With r2SCAN+rVV10, we obtain for Bi₂SnAu₃ (Cmcm) a M_tot per f.u. of 0.00 μB.
Calculations on IrScF₆ (R-3) with DFT (r2SCAN) yield a net magnetic moment of 0.00 μB/formula unit.
Calculations on Zn₁₂Cu₃Y₂Si₂ (R-3m) with DFT (r2SCAN) yield a net moment of 0.00 μB/formula unit.
With DFT (r2SCAN), we obtain for VNb₄Ta₅ (P4/mmm) a total spin moment of 0.00 μB per formula unit.
Calculations on NiNbCaLi₂Na₃As₄ (P1) with r2SCAN+rVV10 yield a magnetic moment of 0.00 μB/formula unit.
Calculations on NiBaS₂ (P4/nmm) with DFT (r2SCAN) yield a total magnetic moment of 0.00 μB per formula unit.
With r2SCAN+U, we obtain for CoLi₂O₃ (C2/c) a net moment per formula unit of 0.00 μB.
With LDA (VWN), we obtain for NiPt₂Fe (P4/mmm) a magnetic moment per formula unit of 4.58 μB.
With PBE0, we obtain for Na₂C₂O₄ (Immm) a total magnetic moment of 0.00 μB per formula unit.
With hybrid DFT (HSE06), we obtain for KTaMoO6 (Cc) a total spin moment of 0.00 μB per formula unit.
With DFT (PBEsol), we obtain for Mg₃B₂O₆ (Pnnm) a total spin moment of 0.00 μB per formula unit.
With PBE+U, we obtain for CoSr₂Se₃O₉ (P-1) a net magnetic moment of 0.00 μB per formula unit.
Calculations on TaSmLiKO₅ (P4/nmm) with DFT (r2SCAN) (remark: 4f moments left out) yield a net moment of 0.00 μB/formula unit.
Calculations on CsH₂AsO₄ (Fdd2) with DFT (PBE) yield a net moment of 0.00 μB/formula unit.
Calculations on CrTiSi2C4 (P3m1) with BLYP (remark: another spin order may be lower) yield a net magnetic moment of 1.95 μB/formula unit.
Calculations on VCr₃O₆ (P-1) with r2SCAN+U yield a M_tot per f.u. of 0.00 μB.